Computed values

compound	system	functional	computed band gap [eV]
PbAt2	nanosheet, bilayer, 180° twist, At on top of At	HSE	2.48